Computed values

r2SCAN meta-GGA run on MnLaGe₃ (P6₃/mmc) finished: permittivity at 633 nm (ε1) = 3.0, permittivity at 633 nm (ε2) = 24
r2SCAN+rVV10 run on IrLa₄TeS₂ (P2/m) finished: permittivity at 633 nm (ε1) = 5.5, permittivity at 633 nm (ε2) = 3.7
r2SCAN meta-GGA run on ordered Zr₀.₅Ti₀.₅Pt₃ (P6₃/mmc) finished: permittivity at 633 nm (ε1) = 23, permittivity at 633 nm (ε2) = 35
r2SCAN meta-GGA run on PdRh₉Nb₂ (P4/mmm) finished: permittivity at 633 nm (ε1) = -8.7, permittivity at 633 nm (ε2) = 46
r2SCAN meta-GGA run on ZnFeY₂C (P4/mmm) finished: permittivity at 633 nm (ε1) = 7.9, permittivity at 633 nm (ε2) = 19
r2SCAN meta-GGA run on Al₃IrHf₂ (P6₃/mmc) finished: permittivity at 633 nm (ε1) = 2.2, permittivity at 633 nm (ε2) = 21
r2SCAN+rVV10 run on ZrSb (P6₃/mmc) finished: permittivity at 633 nm (ε1) = 1.9, permittivity at 633 nm (ε2) = 14
r2SCAN meta-GGA run on Pt₂PdSr (R3̄m) finished: permittivity at 633 nm (ε1) = -8.5, permittivity at 633 nm (ε2) = 24
r2SCAN meta-GGA run on Sc5SbSe4 (Immm) finished: permittivity at 633 nm (ε1) = 0.54, permittivity at 633 nm (ε2) = 4.0
r2SCAN meta-GGA run on MgZn7 (Fm-3m) finished: permittivity at 633 nm (ε1) = -35, permittivity at 633 nm (ε2) = 8.8
r2SCAN meta-GGA run on Ga₂RhLa₈ (C2/m) finished: permittivity at 633 nm (ε1) = -6.6, permittivity at 633 nm (ε2) = 26
r2SCAN meta-GGA run on PtZr₂Si₂ (C2/m) finished: permittivity at 633 nm (ε1) = 5.0, permittivity at 633 nm (ε2) = 21
r2SCAN meta-GGA run on V₂Ti₃B₆ (Cmmm) finished: permittivity at 633 nm (ε1) = 7.0, permittivity at 633 nm (ε2) = 20
r2SCAN meta-GGA run on PtRhNi₂ (P4/mmm) finished: permittivity at 633 nm (ε1) = -18, permittivity at 633 nm (ε2) = 26
r2SCAN meta-GGA run on Zr2RuAl3 (R-3m) finished: permittivity at 633 nm (ε1) = -4.6, permittivity at 633 nm (ε2) = 20
r2SCAN meta-GGA run on PtRhY₂ (Amm2) finished: permittivity at 633 nm (ε1) = 0.24, permittivity at 633 nm (ε2) = 24
r2SCAN+rVV10 run on SnY₆Sb₅ (C2/m) finished: permittivity at 633 nm (ε1) = 5.1, permittivity at 633 nm (ε2) = 8.9
r2SCAN meta-GGA run on PdIrTi₂ (P4/mmm) finished: permittivity at 633 nm (ε1) = -4.1, permittivity at 633 nm (ε2) = 23
r2SCAN meta-GGA run on Al₂RuLa₈ (C2/m) finished: permittivity at 633 nm (ε1) = -3.9, permittivity at 633 nm (ε2) = 25
r2SCAN meta-GGA run on Pu3BiH3 (Pm-3n) finished: permittivity at 633 nm (ε1) = 4.1, permittivity at 633 nm (ε2) = 7.5
r2SCAN meta-GGA run on Al₂Pd (I4/mmm) finished: permittivity at 633 nm (ε1) = -1.3, permittivity at 633 nm (ε2) = 17
r2SCAN meta-GGA run on LaYMgGa (F-43m) finished: permittivity at 633 nm (ε1) = 2.6, permittivity at 633 nm (ε2) = 27
r2SCAN meta-GGA run on InPt₂Sr₈ (C2/m) finished: permittivity at 633 nm (ε1) = -5.5, permittivity at 633 nm (ε2) = 9.4
r2SCAN meta-GGA run on AlCr₃C (Pm3̄m) finished: permittivity at 633 nm (ε1) = 4.6, permittivity at 633 nm (ε2) = 21